| crystal | space group | system | theory | dissolution energy of nickel [eV] | enthalpy of dissolution per Ni atom at saturation [eV] | change in supercell volume due to one Ni atom [Å³] |
|---|---|---|---|---|---|---|
| C5 Hf6 N1 | C2/m, No. 12 | dilute limit of Ni doping | r²SCAN | 1.84 | 2.40 | 7.7 |